{"compound": "ordered scheelite-type Bi3FeMo2O12", "method": "DFT-PBEsol", "spin moment of iron [μ_B]": 3.53}
{"compound": "lawrencite (FeCl2)", "method": "PBE+D3", "remark": "D3 may have made this false", "spin moment of iron [μ_B]": 3.47, "experimental value": "ordered moment = 4.4 μB (hexagonal, for Fe, neutron diffraction)"}